First-principles data

## K2MnCl2F4 (I4/mmm)
r2SCAN+U results
conventional cell volume: 380.7 Å³
number of formula units Z: 2
volume per atom: 21.15 Å³

## LaRh4Si6 (P-6m2)
DFT-r2SCAN results
cell volume V (Z = 1): 167.5 Å³

## monoclinic Al5Ag (P2/m, #10)
DFT-PBEsol results
cell volume (Z = 1): 97.78 Å³

## trigonal ordered Cd0.25Zn0.75O (P3m1, #156)
SevenNet-l3i5 (machine-learned potential) results
cell volume V: 215.6 Å³
number of atoms in the cell: 16
volume per atom: 13.47 Å³

## RuO2 (P42/mnm)
DFT-PBEsol results
unit cell volume: 61.72 Å³
number of formula units Z: 2

## orthorhombic Ta3Ge2Si4 (C222, #21)
SevenNet-l3i5 (machine-learned potential) results
unit cell volume (Z = 2): 276.2 Å³

## CdSi4P4Cl2 (P63mc)
r2SCAN+rVV10 results
cell volume (22 atoms): 473.0 Å³

## rhombohedral Mo7CrS14 (R3, #146)
r2SCAN+rVV10 results
unit-cell volume (hexagonal axes, Z = 3): 1183 Å³

## cubic InB3P4 (P-43m, #215)
PET-OMAD-S (machine-learned potential) results
cell volume V: 116.9 Å³
number of formula units Z: 1

## tetragonal GaFeTa4 (P4/mcc, #124)
DFT-r2SCAN results
cell volume (12 atoms): 196.6 Å³

## monoclinic LaSeO3Cl (P2_1/m, #11)
SevenNet-l3i5+D3(BJ) (machine-learned potential) results
unit cell volume: 279.1 Å³
number of atoms in the cell: 12
volume per atom: 23.26 Å³

## cubic IrOsNbMg (F-43m, #216)
DFT-r2SCAN results
conventional cell volume: 245.4 Å³
number of atoms in the cell: 16

## orthorhombic MoWO6 (Imma, #74)
DFT-r2SCAN results
unit-cell volume: 450.6 Å³
number of formula units Z: 4

## GdNiSn (Pnma)
DFT-PBE results
unit cell volume: 251.9 Å³
number of atoms in the cell: 12
volume per atom: 20.99 Å³

## cubic Rh2CoSe4 (Fd-3m, #227)
DFT-r2SCAN results
conventional cell volume (Z = 8): 1100 Å³
volume per atom: 19.65 Å³

## InNpBr4 (C2/c)
r2SCAN+U results
unit cell volume (Z = 4): 910.6 Å³
volume per atom: 37.94 Å³

## hexagonal GaFe3As (P-6m2, #187)
DFT-PBE results
unit-cell volume (5 atoms): 68.45 Å³

## KGaTe2 (I-42d)
HSE06+D3 results
unit cell volume: 533.3 Å³
number of formula units Z: 4

## marcasite-type FeSe2 (Pnnm)
optB88-vdW results
volume of the conventional unit cell: 101.2 Å³
number of formula units Z: 2
volume per atom: 16.86 Å³

## cubic AuTi3N (Pm-3m, #221)
DFT-r2SCAN results
cell volume (Z = 1): 69.75 Å³

## KRbSrCd2S4 (Cm)
SG4 results
volume of the conventional unit cell (Z = 2): 495.7 Å³

## orthorhombic Be2CdS2Se (Imm2, #44)
PET-OMAD-S (machine-learned potential) results
cell volume: 214.9 Å³
number of formula units Z: 2

## Ca2HgO3 (R-3m)
DFT-r2SCAN results
conventional cell volume (hexagonal axes): 285.5 Å³
number of atoms in the cell: 18

## rhombohedral Fe4NaN4 (R-3m, #166)
DFT-r2SCAN results
volume of the conventional unit cell (hexagonal axes, 27 atoms): 303.8 Å³
volume per atom: 11.25 Å³

## rhombohedral PbBrI (R-3m, #166)
r2SCAN+D3(BJ) results
cell volume (hexagonal axes, Z = 6): 704.7 Å³
volume per atom: 39.15 Å³

## monoclinic ordered Hf0.25Ti0.75O2 (C2/m, #12)
DFT-PBEsol results
unit cell volume: 261.8 Å³
number of atoms in the cell: 24

## orthorhombic SiSn (Pmna, #53)
DFT-PBEsol results
conventional cell volume: 210.0 Å³
number of formula units Z: 4
volume per atom: 26.26 Å³

## hexagonal AcN (P6_3mc, #186)
DFT-r2SCAN results
volume of the unit cell: 99.80 Å³
number of atoms in the cell: 4

## trigonal Ga2Pd4Mg3 (P-3m1, #164)
DFT-r2SCAN results
conventional cell volume (9 atoms): 138.8 Å³

## YTh2B6C3 (P6/mmm)
DFT-r2SCAN results
cell volume V (12 atoms): 142.8 Å³

## La6Ag2ON (P21/c)
r2SCAN+rVV10 results
cell volume: 511.2 Å³
number of formula units Z: 2
volume per atom: 25.56 Å³

## cubic BiSnCu (P-43m, #215)
DFT-r2SCAN results
unit cell volume (Z = 4): 291.5 Å³
volume per atom: 24.29 Å³